DFT results

Pbam PbZrO3(001) on C2/m Al2O3(100) by r2SCAN+rVV10 with HSE06 band edges -> Ev(PbZrO3) - Ev(Al2O3) 0.67 eV, Ec(PbZrO3) - Ec(Al2O3) -2.44 eV